Calculated properties

With DFT-r2SCAN, we obtain for YCoSi (space group P4/nmm) an ε″ (interband, 0.5 eV) of 51, an ε″ (interband, 0.75 eV) of 39, an ε″ (interband, 1 eV) of 29, an ε″ (interband, 1.25 eV) of 21, an ε″ (interband, 1.5 eV) of 17 and an ε″ (interband, 2 eV) of 15.

With DFT-r2SCAN, we obtain for La2Pd2Ga (space group C2/m) an ε″ (interband, 3 eV) of 10 and an ε″ (interband, 5 eV) of 7.3.

With DFT-r2SCAN, we obtain for Y2Rh2Cu15 (space group R-3m) an ε″ (interband, 0.5 eV) of 143, an ε″ (interband, 0.75 eV) of 67, an ε″ (interband, 1 eV) of 44, an ε″ (interband, 1.25 eV) of 38, an ε″ (interband, 1.5 eV) of 29 and an ε″ (interband, 2 eV) of 20.

Calculations on YTa2N4 (space group Cmcm) with DFT-r2SCAN yield an ε″ (interband, 3 eV) of 6.6 and an ε″ (interband, 5 eV) of 9.0.

With DFT-r2SCAN, we obtain for BaZn2Ga2 (space group P4/nmm) an ε″ (interband, 3 eV) of 15 and an ε″ (interband, 5 eV) of 5.5.

With r2SCAN+rVV10, we obtain for Ag2AuSbSe4 (space group I-4) an ε″ (interband, 0.5 eV) of 9.8, an ε″ (interband, 0.75 eV) of 16, an ε″ (interband, 1 eV) of 14, an ε″ (interband, 1.25 eV) of 7.9, an ε″ (interband, 1.5 eV) of 5.3 and an ε″ (interband, 2 eV) of 3.5.

Calculations on LaCo3Sn2 (space group P6_3/mmc) with DFT-r2SCAN yield an ε″ (interband, 0.5 eV) of 60, an ε″ (interband, 0.75 eV) of 41, an ε″ (interband, 1 eV) of 42, an ε″ (interband, 1.25 eV) of 30, an ε″ (interband, 1.5 eV) of 24 and an ε″ (interband, 2 eV) of 13.

Calculations on NiAuSb4 (space group P2_1/c) with DFT-r2SCAN yield an ε″ (interband, 0.5 eV) of 38, an ε″ (interband, 0.75 eV) of 28, an ε″ (interband, 1 eV) of 40, an ε″ (interband, 1.25 eV) of 48, an ε″ (interband, 1.5 eV) of 43 and an ε″ (interband, 2 eV) of 40.

Calculations on CaAu2Ge (space group Cmcm) with DFT-r2SCAN yield an ε″ (interband, 0.5 eV) of 34, an ε″ (interband, 0.75 eV) of 38, an ε″ (interband, 1 eV) of 42, an ε″ (interband, 1.25 eV) of 29, an ε″ (interband, 1.5 eV) of 19 and an ε″ (interband, 2 eV) of 14.

Calculations on Mg8AgZn2 (space group C2/m) with DFT-r2SCAN yield an ε″ (interband, 3 eV) of 5.1 and an ε″ (interband, 5 eV) of 1.0.

Calculations on NdHg (space group Pm-3m) with DFT-r2SCAN yield an ε″ (interband, 3 eV) of 12 and an ε″ (interband, 5 eV) of 6.4.

Calculations on TiFeCuGa (space group F-43m) with DFT-r2SCAN yield an ε″ (interband, 0.5 eV) of 54, an ε″ (interband, 0.75 eV) of 34, an ε″ (interband, 1 eV) of 28, an ε″ (interband, 1.25 eV) of 23, an ε″ (interband, 1.5 eV) of 19 and an ε″ (interband, 2 eV) of 15.

With DFT-r2SCAN, we obtain for C15 CaIr2 (space group Fd-3m) an ε″ (interband, 3 eV) of 14 and an ε″ (interband, 5 eV) of 5.4.

With DFT-r2SCAN, we obtain for Ti3N2S (space group P6_3/mmc) an ε″ (interband, 0.5 eV) of 113, an ε″ (interband, 0.75 eV) of 75, an ε″ (interband, 1 eV) of 57, an ε″ (interband, 1.25 eV) of 60, an ε″ (interband, 1.5 eV) of 38 and an ε″ (interband, 2 eV) of 12.

With DFT-r2SCAN, we obtain for SrCuS2 (space group P4/nmm) an ε″ (interband, 0.5 eV) of 2.0, an ε″ (interband, 0.75 eV) of 1.1, an ε″ (interband, 1 eV) of 1.4, an ε″ (interband, 1.25 eV) of 1.5, an ε″ (interband, 1.5 eV) of 2.1 and an ε″ (interband, 2 eV) of 1.8.

Calculations on PtAuGa (space group Imm2) with DFT-r2SCAN yield an ε″ (interband, 0.5 eV) of 76, an ε″ (interband, 0.75 eV) of 54, an ε″ (interband, 1 eV) of 42, an ε″ (interband, 1.25 eV) of 29, an ε″ (interband, 1.5 eV) of 21 and an ε″ (interband, 2 eV) of 18.